{"compound": "tetragonal Sc₄RhAg₃ intermetallic", "space_group": "#123", "method": "HSE06", "cell volume (Z = 1) [Å³]": 153.8, "volume per atom [Å³]": 19.22}
{"compound": "tetragonal potassium copper arsenide KCu₂As", "space_group": "#129", "method": "r2SCAN", "cell volume [Å³]": 187.4, "number of atoms in the cell": 8}
{"compound": "cubic iron telluride FeTe", "space_group": "#225", "method": "r2SCAN", "remark": "not the ground state; doubtful", "cell volume (8 atoms) [Å³]": 174.2, "volume per atom [Å³]": 21.77}
{"compound": "trigonal lanthanum aluminum germanide LaAlGe₂", "space_group": "#164", "method": "r2SCAN", "cell volume (8 atoms) [Å³]": 184.4}
{"compound": "antifluorite K₂Te", "method": "r2SCAN", "cell volume [Å³]": 548.7, "number of formula units Z": 4}
{"compound": "SnGe7As8Se8", "space_group": "P2", "method": "LDA", "cell volume [Å³]": 583.5, "number of formula units Z": 1, "volume per atom [Å³]": 24.31}
{"compound": "rhombohedral magnesium lanthanum chromium oxide MgLa₂CrO₆", "space_group": "#148", "method": "SevenNet-l3i5 (machine-learned potential)", "cell volume (hexagonal axes, 30 atoms) [Å³]": 364.5}
{"compound": "tetragonal BaSr₂In intermetallic", "space_group": "#99", "method": "r2SCAN", "cell volume [Å³]": 190.0, "number of formula units Z": 1}
{"compound": "wurtzite MgO", "space_group": "P63mc", "method": "PET-MAD-S 1.6 (machine-learned potential)", "cell volume [Å³]": 47.17, "number of atoms in the cell": 4}
{"compound": "Mg2CdZn5Se8", "space_group": "R3m", "method": "PBEsol", "cell volume (hexagonal axes) [Å³]": 1178, "number of formula units Z": 3, "volume per atom [Å³]": 24.55}
{"compound": "GaSiS", "space_group": "R-3m", "method": "r²SCAN+rVV10", "cell volume (hexagonal axes, 18 atoms) [Å³]": 383.6, "volume per atom [Å³]": 21.31}
{"compound": "hexagonal ThIn₂ intermetallic", "space_group": "#191", "method": "PBE", "cell volume (Z = 1) [Å³]": 81.63}
{"compound": "Ni2PtAu", "space_group": "P4/mmm", "method": "r2SCAN", "cell volume (Z = 1) [Å³]": 54.28, "volume per atom [Å³]": 13.57}
{"compound": "monoclinic Y₃Ga₂SiGe", "space_group": "#8", "method": "PBEsol", "cell volume (Z = 2) [Å³]": 296.4, "volume per atom [Å³]": 21.17}
{"compound": "cubic CoTi intermetallic", "space_group": "#221", "method": "optB86b-vdW", "cell volume (Z = 1) [Å³]": 25.67}
{"compound": "CsCl-type YAg", "method": "SevenNet-l3i5 (machine-learned potential)", "cell volume [Å³]": 48.74, "number of atoms in the cell": 2, "volume per atom [Å³]": 24.37}
{"compound": "rhombohedral cadmium zinc selenide Cd₂Zn₃Se₅", "space_group": "#160", "method": "MACE-MPA-0 (machine-learned potential)", "cell volume (hexagonal axes, 30 atoms) [Å³]": 785.9}
{"compound": "Pt3Al", "space_group": "I4/mcm", "method": "EAM (force field)", "remark": "doubtful", "cell volume (Z = 4) [Å³]": 240.2}
{"compound": "NbAuLi", "space_group": "Cmme", "method": "r2SCAN", "cell volume (Z = 4) [Å³]": 203.1}
{"compound": "α-W", "method": "MACE-MPA-0 (machine-learned potential)", "cell volume [Å³]": 32.00, "number of atoms in the cell": 2}
{"compound": "orthorhombic PtOS", "space_group": "#65", "method": "PET-OMAD-S (machine-learned potential)", "cell volume (12 atoms) [Å³]": 170.0}
{"compound": "In3AlSbP2As", "space_group": "Ima2", "method": "PET-OMAD-S+D3(BJ) (machine-learned potential)", "cell volume [Å³]": 832.0, "number of formula units Z": 4, "volume per atom [Å³]": 26.00}
{"compound": "orthorhombic CrCo₅ intermetallic", "space_group": "#38", "method": "MACE-MPA-0 (machine-learned potential)", "cell volume [Å³]": 129.6, "number of formula units Z": 2}
{"compound": "tetragonal yttrium iron iridium silicide Y₄Fe₃IrSi₄", "space_group": "#115", "method": "r2SCAN", "cell volume [Å³]": 219.5, "number of formula units Z": 1, "volume per atom [Å³]": 18.29}
{"compound": "hexagonal magnesium yttrium palladium silicide Mg₃Y₃PdSi₂", "space_group": "#189", "method": "r2SCAN", "cell volume (Z = 1) [Å³]": 193.4, "volume per atom [Å³]": 21.49}
{"compound": "trigonal aluminum iridium oxide Al₂IrO₆", "space_group": "#150", "method": "r2SCAN", "cell volume [Å³]": 254.6, "number of formula units Z": 3}
{"compound": "RbScC2O6", "space_group": "R-3", "method": "HSE06", "cell volume (hexagonal axes, 30 atoms) [Å³]": 416.6}
{"compound": "rhombohedral scandium bismuth sulfide Sc₂BiS", "space_group": "#166", "method": "r2SCAN", "cell volume (hexagonal axes) [Å³]": 263.3, "number of formula units Z": 3}
{"compound": "Y7WSi8O28", "space_group": "P1", "method": "r2SCAN", "cell volume (Z = 1) [Å³]": 558.4}
{"compound": "tetragonal CoNi₃Ge₂Si₂", "space_group": "#99", "method": "PBEsol", "cell volume [Å³]": 95.86, "number of atoms in the cell": 8, "volume per atom [Å³]": 11.98}
{"compound": "La4PtGa12", "space_group": "Im-3m", "method": "r2SCAN", "cell volume [Å³]": 700.7, "number of formula units Z": 2}
{"compound": "triclinic Ca₂AsP₃N₈", "space_group": "#1", "method": "BEEF-vdW", "cell volume (14 atoms) [Å³]": 175.3}